First-principles data

crystal & space group & method & conventional cell volume (hexagonal axes) [Å³] & number of formula units Z & volume per atom [Å³] \\
\hline
rhombohedral In4MgCaS8 & R3m & r2SCAN & 992.5 & 3 & 23.63 \\